Simulation summary

formula	symmetry	case	experimental value	theory	remark	result
Sc4As2O (101) surface	I4/mmm	-	-	r²SCAN	-	r2SCAN E_ads(NH3, molecular) -1.09 eV
rock-salt lanthanum nitride	Fm-3m	positive charge carriers (holes)	-	r²SCAN with spin–orbit coupling	The undoped crystal's own electrons and holes change the coefficient by 10 μV/K or more up to 10¹⁹ per cm³ at 300 K, up to 10²⁰ at 600 K and up to 10²⁰ at 900 K, and the second set's often at heavier doping and lower temperature too. Those values, of which some even have their sign reversed, hang on the gap, and on giving electrons and holes the same relaxation time. r2SCAN usually makes a gap too narrow. HSE06 gives these bands a gap of 0.65 eV	Seebeck coefficient at 300 K and a carrier concentration of 1e+18 cm⁻³ -75 μV/K; Seebeck coefficient at 300 K and a carrier concentration of 1e+19 cm⁻³ 252 μV/K; Seebeck coefficient at 300 K and a carrier concentration of 1e+20 cm⁻³ 178 μV/K; Seebeck coefficient at 300 K and a carrier concentration of 1e+21 cm⁻³ 69 μV/K
Zn2CdAl2	I4/mmm	cell parameters taken from Zn2InAl2	-	LDA	-	N(E) within ~0.2 eV of EF 0.398 states/eV per atom
melt-quenched amorphous Si0.253C0.747:H (9 at.% H, ρ = 2.766 g/cm³)	-	-	-	r²SCAN+rVV10	a learned potential made the glass	Young's modulus of elasticity 276.235 GPa; average number of nearest neighbors per atom 3.637; bond length averaged over all bonds 1.722 Å; energy of formation 0.482 eV atom⁻¹; hydrostatic pressure P 8.744 GPa
CsTl2PuBr6	P2_1/c	-	-	r²SCAN+U	-	cell volume per atom 40.5 Å^3/atom
La3Ni2Cu9	Immm	-	-	r²SCAN	metallic, and in good metals electrons carry most of the heat	K/μ 2.91; longitudinal speed of sound 4.10 km/s; transverse speed of sound 1.99 km/s; Debye-averaged speed of sound 2.24 km/s; ΘD 262 K; lower limit of lattice thermal conductivity 0.69 W m-1 K-1
P2Se	Cm	-	-	r²SCAN+rVV10	-	elastic stiffness constant C11 25.1 GPa; elastic stiffness constant C12 7.0 GPa; elastic stiffness constant C13 8.0 GPa; elastic stiffness constant C22 142 GPa; elastic stiffness constant C23 13.8 GPa; elastic stiffness constant C33 18.3 GPa
CsSi3As3	Pbam	-	-	HSE06	-	calculated minimum direct band gap 1.87 eV; calculated Eg (with SOC) 1.85 eV
MgAuAl4Ge2	R-3m	-	-	r²SCAN	-	Ge 4p PDOS per atom integrated over occupied states 3.5; Ge 4p-band center vs. EF (occupied states) -2.93 eV
hexagonal β-copper(I) thiocyanate	-	electron carriers	-	HSE06 with spin–orbit coupling	-	Seebeck coefficient at 900 K and a carrier concentration of 1e+18 cm⁻³ -759 μV/K; Seebeck coefficient at 900 K and a carrier concentration of 1e+19 cm⁻³ -561 μV/K; Seebeck coefficient at 900 K and a carrier concentration of 1e+20 cm⁻³ -363 μV/K; Seebeck coefficient at 900 K and a carrier concentration of 1e+21 cm⁻³ -169 μV/K
Hf2TiTaN	P4/mmm	-	-	r²SCAN	-	elastic stiffness constant C11 296 GPa; elastic stiffness constant C12 108 GPa; elastic stiffness constant C13 133 GPa; elastic stiffness constant C33 267 GPa; elastic stiffness constant C44 121 GPa; elastic stiffness constant C66 111 GPa
Ca5Te4Se	Immm	-	-	r²SCAN with spin–orbit coupling	-	r²SCAN bandgap including SOC 1.68 eV
MgZnSe2	Pmn21	interstitial Se, in the growth that favours it most	-	r²SCAN+rVV10 with HSE06 band edges	-	defect formation energy at the valence band maximum (q = +1) 1.43 eV; defect formation energy at the valence band maximum (q = 0) 1.89 eV; defect formation energy at the valence band maximum (q = -1) 4.76 eV; defect formation energy at the valence band maximum (q = -2) 7.77 eV
LaPbSbO6	P312	+2% biaxial strain in the (11-20) plane, other dimensions held	-	DD-RSH-CAM	-	calculated direct band gap 4.817 eV
Ag2ZnSiSSe3	Cm	biaxial ε∥ = -1.6%, (100) plane	-	r²SCAN	-	cell volume per atom 22.8 Å^3/atom
rock-salt gallium telluride	Fm-3m	under +4.5% shear between [001] and [110]	-	PET-MAD-S 1.6 (machine-learned potential)	-	frequency of the lowest Γ-point optical mode (negative values denote imaginary frequencies) 61.22 cm^-1
melt-quenched amorphous Hf0.69Nb0.25Bi0.06Ox	-	-	-	r²SCAN+rVV10	a learned potential made the glass	density 7.89 g/cc
CsNa2GaF6	R3	-	-	r²SCAN	-	basal-plane hole effective mass 16 m_0; mh* along c 10 m_0
Pt2SnGe2	C2/m	-	-	r²SCAN	metallic, and in good metals electrons carry most of the heat	K/μ 2.85; longitudinal speed of sound 3.99 km/s; transverse speed of sound 1.95 km/s; Debye-averaged speed of sound 2.19 km/s; ΘD 245 K; lower limit of lattice thermal conductivity 0.62 W m-1 K-1
C10H14MgN4O8	P-1	-	-	r²SCAN+rVV10	-	H 1s PDOS per atom integrated over occupied states 0.5; VBM-referenced center of mass of the occupied H 1s partial DOS -5.87 eV
chalcopyrite ZnSnAs2	I-42d	-	formation enthalpy = -58.6 kJ/mol	vdW-DF3-opt2	-	enthalpy of formation -0.17 eV atom⁻¹
Co5In6	Immm	-	-	r²SCAN	-	average Bader charge of Co -0.30 e; average Bader charge of In 0.25 e
ZnZr3Ti2	P4/mmm	-	-	PBEsol	without LO-TO splitting	highest phonon wavenumber at q = 0 (without LO–TO splitting) 230 cm^-1
L12 Cu3Al (111) surface	-	-	-	r²SCAN	-	E_surf 1.47 J/m2
In3NP2	P3m1	-	-	MS1	-	calculated band-gap energy 0.00 eV
Bi2Sb2S3Te3	R-3m	under +4.5% shear between [1-100] and [0001]	-	PET-MAD-S 1.6+D3(BJ) (machine-learned potential)	-	strain energy per atom 3.818 meV atom⁻¹; shear stress component 0.929 GPa
Co3B (tricobalt boride)	Pnma	-	-	r²SCAN	-	interband ε2 at 3 eV 14; interband ε2 at 5 eV 8.2
Na3Cr3TaS8	C2/m	-	-	HSE06	-	calculated minimum direct band gap 0.37 eV
Ag3Cl2F3	Cm	-	-	r²SCAN	-	plasma energy 1.66 eV; root-mean-square Fermi velocity 2.28 ×10⁵ m/s; bulk resistivity × electron mean free path 47.6 ×10⁻¹⁶ Ω m²; lowest plasma frequency ωp 0.46 eV; plasma frequency along the direction where it is highest 2.78 eV; product of bulk resistivity and mean free path (ρ0λ) along the optimal axis 18.4 ×10⁻¹⁶ Ω m²
CuS2O7	P-1	-	-	r²SCAN	-	phonon free energy Fph(50 K) 96 meV atom⁻¹; phonon free energy Fph(100 K) 94 meV atom⁻¹; phonon free energy Fph(200 K) 85 meV atom⁻¹; phonon free energy Fph(298 K) 70 meV atom⁻¹; phonon free energy Fph(600 K) -7 meV atom⁻¹; phonon free energy Fph(1000 K) -160 meV atom⁻¹
Ti2AlC (0001) on top of Ti3AlC2 (0001)	-	-	-	r²SCAN+rVV10	-	ideal work of separation 4.70 J/m2; shortest nearest-neighbor distance across the interface 2.86 Å; junction contact potential 0.443 eV
C4H10Bi	P2_1/c	-	-	r²SCAN+rVV10	-	hole eff. mass (2° from c) 0.99 m_0; hole effective mass along the b axis 1.4 m_0; hole effective mass at 2° from the normal to the bc plane 22 m_0